DFT results

Formula, Space group, System, Method, Displacement of surface oxygen atoms away from the middle of the slab [Å]
(001) dicalcium cuprate surface, "Immm, orthorhombic", O termination above Ca, r²SCAN, 0.00